r²SCAN predicts that Zr<sub>2</sub>FeAl<sub>3</sub> in P6<sub>3</sub>/mmc, no. 194 has a net magnetic moment of 0.00 μB/atom.